Calculated properties

[optB86b-vdW] L11 CuNi (space group No. 166): conventional cell volume (hexagonal axes, 6 atoms) = 66.23 Å³, volume per atom = 11.04 Å³
[DFT (LDA)] Ag (space group Fm-3m): volume of the unit cell = 64.12 Å³, number of atoms in the cell = 4
[EAM (force field)] Ti2CoPb (space group No. 216): cell volume V = 312.7 Å³, number of atoms in the cell = 16
[PET-OMat-S (machine-learned potential)] ZnIn2SnAs4 (space group I-42m): conventional cell volume (Z = 2) = 448.2 Å³, volume per atom = 28.01 Å³